With r2SCAN+U, we obtain for Fe8O9 (P-1) a Fe 3d PDOS per atom integrated over occupied states of 6.1, an occupied Fe 3d band center relative to the valence band maximum of -4.26 eV, an O 2p PDOS per atom integrated over occupied states of 5.2 and an occupied O 2p band center relative to the valence band maximum of -4.23 eV.

Calculations on InO8Se2Tl (C2/m, no. 12) with DFT-r2SCAN yield an In 5p PDOS per atom integrated over occupied states of 0.7, an occupied In 5p band center relative to the valence band maximum of -4.66 eV, a Se 4p PDOS per atom integrated over occupied states of 1.4, an occupied Se 4p band center relative to the valence band maximum of -5.34 eV, an O 2p PDOS per atom integrated over occupied states of 4.8 and an occupied O 2p band center relative to the valence band maximum of -2.25 eV.

Calculations on Y2Pd3AgGa4 (P-4m2) with DFT-r2SCAN yield an Y 4d PDOS per atom integrated over occupied states of 1.9, an Y 4d-band center vs. EF (occupied states) of -2.30 eV, a Pd 4d PDOS per atom integrated over occupied states of 9.3, a Pd 4d-band center vs. EF (occupied states) of -3.53 eV, an Ag 4d PDOS per atom integrated over occupied states of 9.7 and an Ag 4d-band center vs. EF (occupied states) of -5.40 eV.

Calculations on Na5Nd4Si4O16F (I-4) with DFT-r2SCAN yield a Nd 5d PDOS per atom integrated over occupied states of 1.2, an occupied Nd 5d band center relative to the valence band maximum of -2.59 eV, a Si 3p PDOS per atom integrated over occupied states of 0.9, an occupied Si 3p band center relative to the valence band maximum of -3.44 eV, an O 2p PDOS per atom integrated over occupied states of 5.1 and an occupied O 2p band center relative to the valence band maximum of -1.85 eV.

With DFT-r2SCAN, we obtain for SeTiZr (P4/nmm, no. 129) a Zr 4d PDOS per atom integrated over occupied states of 3.1, a Zr 4d-band center vs. EF (occupied states) of -2.72 eV, a Ti 3d PDOS per atom integrated over occupied states of 2.9, a Ti 3d-band center vs. EF (occupied states) of -1.29 eV, a Se 4p PDOS per atom integrated over occupied states of 4.6 and a Se 4p-band center vs. EF (occupied states) of -4.97 eV.

With DFT-r2SCAN, we obtain for IrK2O4 (C2/m, no. 12) a K 3p PDOS per atom integrated over occupied states of 5.9, an occupied K 3p band center relative to the valence band maximum of -12.90 eV, an Ir 5d PDOS per atom integrated over occupied states of 6.1, an occupied Ir 5d band center relative to the valence band maximum of -4.86 eV, an O 2p PDOS per atom integrated over occupied states of 4.9 and an occupied O 2p band center relative to the valence band maximum of -3.26 eV.

With DFT-r2SCAN, we obtain for AuBi (Cmcm, no. 63) an Au 5d PDOS per atom integrated over occupied states of 9.7, an Au 5d-band center vs. EF (occupied states) of -4.67 eV, a Bi 6s PDOS per atom integrated over occupied states of 2.0, a Bi 6s-band center vs. EF (occupied states) of -10.98 eV, a Bi 6p PDOS per atom integrated over occupied states of 3.2 and a Bi 6p-band center vs. EF (occupied states) of -3.30 eV.

With DFT-r2SCAN, we obtain for Zn6Ga12Al (R-3) an Al 3p PDOS per atom integrated over occupied states of 2.2 and an Al 3p-band center vs. EF (occupied states) of -4.18 eV.

With DFT-r2SCAN, we obtain for Zr2NiAs (Amm2) a Zr 4d PDOS per atom integrated over occupied states of 3.1, a Zr 4d-band center vs. EF (occupied states) of -2.13 eV, a Ni 3d PDOS per atom integrated over occupied states of 8.8, a Ni 3d-band center vs. EF (occupied states) of -2.10 eV, an As 4s PDOS per atom integrated over occupied states of 1.5 and an As 4s-band center vs. EF (occupied states) of -12.14 eV.

With DFT-r2SCAN, we obtain for Sc2PdCuGa4 (Amm2) a Ga 4s PDOS per atom integrated over occupied states of 1.1, a Ga 4s-band center vs. EF (occupied states) of -7.04 eV, a Ga 4p PDOS per atom integrated over occupied states of 2.4 and a Ga 4p-band center vs. EF (occupied states) of -3.36 eV.

Calculations on GaHf2Pd (P4/mmm, no. 123) with DFT-r2SCAN yield a Ga 4p PDOS per atom integrated over occupied states of 2.3 and a Ga 4p-band center vs. EF (occupied states) of -3.10 eV.

Calculations on C20H16CoN6O10 (P-1, no. 2) with r2SCAN+rVV10 yield a N 2p PDOS per atom integrated over occupied states of 3.4, an occupied N 2p band center relative to the valence band maximum of -5.55 eV, a H 1s PDOS per atom integrated over occupied states of 0.5 and an occupied H 1s band center relative to the valence band maximum of -7.57 eV.

With r2SCAN+rVV10, we obtain for LaSe3Yb (Cmcm, no. 63) a La 5d PDOS per atom integrated over occupied states of 1.8, a La 4f PDOS per atom integrated over occupied states of 0.2, a La 4f-band center vs. EF (occupied states) of -1.35 eV, an Yb 5d PDOS per atom integrated over occupied states of 2.0, an Yb 4f PDOS per atom integrated over occupied states of 13.3 and an Yb 4f-band center vs. EF (occupied states) of -1.45 eV.

Calculations on U2Rh2In (P4/mbm) with DFT-r2SCAN yield a U 6d PDOS per atom integrated over occupied states of 2.7, a U 6d-band center vs. EF (occupied states) of -2.77 eV, a U 5f PDOS per atom integrated over occupied states of 2.9, a U 5f-band center vs. EF (occupied states) of -0.81 eV, a Rh 4d PDOS per atom integrated over occupied states of 8.2 and a Rh 4d-band center vs. EF (occupied states) of -3.00 eV.

With DFT-r2SCAN, we obtain for Al4Pd2ScSr (Amm2, no. 38) a Sc 3d PDOS per atom integrated over occupied states of 1.7, a Sc 3d-band center vs. EF (occupied states) of -1.77 eV, a Pd 4d PDOS per atom integrated over occupied states of 9.3, a Pd 4d-band center vs. EF (occupied states) of -4.00 eV, an Al 3p PDOS per atom integrated over occupied states of 2.4 and an Al 3p-band center vs. EF (occupied states) of -2.77 eV.

Calculations on B2NbRu5Zr2 (P4/mbm, no. 127) with DFT-r2SCAN yield a Zr 4d PDOS per atom integrated over occupied states of 2.8, a Zr 4d-band center vs. EF (occupied states) of -2.61 eV, a Nb 4d PDOS per atom integrated over occupied states of 4.0, a Nb 4d-band center vs. EF (occupied states) of -2.88 eV, a Ru 4d PDOS per atom integrated over occupied states of 7.2 and a Ru 4d-band center vs. EF (occupied states) of -2.71 eV.